{"compound": "Fe6 Ge6 Ni1", "space_group": "Immm, #71", "method": "PBEsol+DMFT", "electronic specific heat coefficient [mJ/(mol K²)]": 290.7}
{"compound": "Co2 In1 Y1", "space_group": "Pmma, #51", "method": "PBEsol+DMFT", "electronic specific heat coefficient [mJ/(mol K²)]": 56.36}